Computed values

We ran rigid-ion Morse (force field) on ZrSi2O6 (C222) and found that its unit-cell volume is 319.3 Å³ and its number of atoms in the cell is 18. We ran GFN1-xTB (tight binding) on Ti₃MoS₇Se (P3m1, #156) (remark: doubtful: it relaxed to a cell whose proportions differ from the given one's by over 8%) and found that its cell volume is 210.8 Å³ and its number of atoms in the cell is 12.